Simulation summary

r2SCAN+U run on FeMg₃O₄ in C2/m finished: Neel temperature = 20 K, mean field temperature = 43 K, Curie Weiss temperature = -54 K, magnon bandwidth = 5.6 meV, fastest magnon speed = 2.6 km/s, slowest magnon speed = 0.34 km/s
r2SCAN+U+rVV10 run on Br₆MnRa₂ in P2₁/c finished: Neel temperature = 2.2 K, mean field temperature = 2.9 K, Curie Weiss temperature = -3.8 K, magnon bandwidth = 0.35 meV, fastest magnon speed = 0.27 km/s, slowest magnon speed = 0.17 km/s
r2SCAN run on Ag2Be2F7 in C2/m finished: Neel temperature = 26 K, mean field temperature = 252 K, Curie Weiss temperature = 216 K, magnon bandwidth = 506 meV, fastest magnon speed = 22 km/s
r2SCAN+U run on SrVF5 in P21/c finished: Neel temperature = 1.1 K, mean field temperature = 16 K, Curie Weiss temperature = 11 K
r2SCAN+U run on CaF₆MgMn in P3̄1c finished: Neel temperature = 1.2 K, mean field temperature = 1.5 K, Curie Weiss temperature = -0.64 K, magnon bandwidth = 0.17 meV, fastest magnon speed = 0.073 km/s
r2SCAN+U run on CuMoO4 in P-1 finished: Neel temperature = 20 K, mean field temperature = 36 K, Curie Weiss temperature = -26 K, magnon bandwidth = 20 meV, fastest magnon speed = 9.2 km/s, slowest magnon speed = 2.9 km/s
r2SCAN run on Ca₂IrO₆Sn in P2₁/c finished: Neel temperature = 37 K, mean field temperature = 45 K, Curie Weiss temperature = -17 K, magnon bandwidth = 29 meV, fastest magnon speed = 12 km/s
r2SCAN run on O₆RhSr₂Zn in I4/m finished: Neel temperature = 45 K, mean field temperature = 75 K, Curie Weiss temperature = -157 K, magnon bandwidth = 22 meV, fastest magnon speed = 13 km/s, slowest magnon speed = 5.3 km/s
r2SCAN+U run on thortveitite-type Mn₂O₇P₂ in C2/m finished: Neel temperature = 12 K, mean field temperature = 17 K, Curie Weiss temperature = -2.1 K, magnon bandwidth = 2.6 meV, fastest magnon speed = 0.62 km/s, slowest magnon speed = 0.40 km/s [measured: Néel temperature 14 K, Curie-Weiss temperature -13 K (polycrystal, magnetic susceptibility)]
r2SCAN+U+rVV10 run on Cl₈Fe₃ in C2/m finished: Neel temperature = 79 K, mean field temperature = 172 K, Curie Weiss temperature = -49 K, magnon bandwidth = 30 meV, fastest magnon speed = 6.9 km/s, slowest magnon speed = 2.2 km/s
r2SCAN+U+rVV10 run on Rb3MnBr5 in I4/mcm finished: Neel temperature = 1.2 K, mean field temperature = 1.7 K, Curie Weiss temperature = -1.7 K, magnon bandwidth = 0.18 meV, fastest magnon speed = 0.15 km/s, slowest magnon speed = 0.08 km/s
r2SCAN run on MnAlPa2O8 in C2/m finished: Neel temperature = 6.8 K, mean field temperature = 13 K, Curie Weiss temperature = -14 K, magnon bandwidth = 1.8 meV, fastest magnon speed = 0.89 km/s, slowest magnon speed = 0.26 km/s